DFT results

Sc6Zn23Si (space group Fm-3m); r²SCAN; density of states at the Fermi level 0.31 per eV per atom
NbO2 (space group I41/amd); r²SCAN; density of states at the Fermi level 0.24 per eV per atom
Ca4Pd3Pt (space group P4/mmm); r²SCAN; density of states at the Fermi level 0.30 per eV per atom
SrRh2PdGa4 (space group R-3m); r²SCAN; density of states at the Fermi level 0.42 per eV per atom
LiY3S4 (space group Pm-3m); r²SCAN; density of states at the Fermi level 0.21 per eV per atom
Pa2Pu3ZrN6 (space group C2/m); r²SCAN; density of states at the Fermi level 0.32 per eV per atom
Hf2AsPS2 (space group Imm2); r²SCAN; density of states at the Fermi level 0.15 per eV per atom
Nb3Rh (space group Pm-3n); r²SCAN; density of states at the Fermi level 0.56 per eV per atom
TaPdTe5 (space group Cmcm); r2SCAN+rVV10; density of states at the Fermi level 0.24 per eV per atom
Ca8Ga2Si (space group C2/m); r²SCAN; density of states at the Fermi level 0.38 per eV per atom
CoFeRhS4 (space group P4122); r²SCAN; density of states at the Fermi level 0.11 per eV per atom
Sc4Co7Si6 (space group Im-3m); r²SCAN; density of states at the Fermi level 0.47 per eV per atom
Sr2In3Ga (space group Cm); r²SCAN; density of states at the Fermi level 0.26 per eV per atom
Mn3CoAs4 (space group P2/m); r²SCAN; density of states at the Fermi level 0.34 per eV per atom
TaW (space group Cmmm); r²SCAN; density of states at the Fermi level 0.76 per eV per atom
ScPd6Zn3 (space group P21/m); r²SCAN; density of states at the Fermi level 0.26 per eV per atom
Ca11ZnSb9 (space group Iba2); r2SCAN+rVV10; density of states at the Fermi level 0.21 per eV per atom
Ti5Ga2Sb (space group I4/mcm); r²SCAN; density of states at the Fermi level 0.78 per eV per atom
FeCoGaAl (space group Pmmm); r²SCAN; density of states at the Fermi level 0.41 per eV per atom
La6Ag2N (space group P21/c); r²SCAN; density of states at the Fermi level 0.89 per eV per atom
YFe6Ga6 (space group Immm); r²SCAN; density of states at the Fermi level 0.42 per eV per atom
TaRuPtCu (space group F-43m); r²SCAN; density of states at the Fermi level 0.13 per eV per atom
Mg17Zn11Al (space group Cm); r²SCAN; density of states at the Fermi level 0.37 per eV per atom
Ce4IrBr5 (space group C2/m); r2SCAN+U; density of states at the Fermi level 0.16 per eV per atom
ZnNiAu2O6 (space group C2/c); r2SCAN+U; density of states at the Fermi level 0.40 per eV per atom
Mn6O5F7 (space group P1); r2SCAN+U; density of states at the Fermi level 0.088 per eV per atom
CrNi9Ga2 (space group P4/mmm); r²SCAN; density of states at the Fermi level 0.83 per eV per atom
Ca4Pd2Ag (space group Cm); r²SCAN; density of states at the Fermi level 0.38 per eV per atom
RaAl4 (space group I4/mmm); r²SCAN; density of states at the Fermi level 0.23 per eV per atom
PtPS4 (space group P-1); r2SCAN+rVV10; density of states at the Fermi level 0.60 per eV per atom
CaLaPt10Sb2 (space group R-3); r²SCAN; density of states at the Fermi level 0.67 per eV per atom
YCr2Al20 (space group Fd-3m); r²SCAN; density of states at the Fermi level 0.42 per eV per atom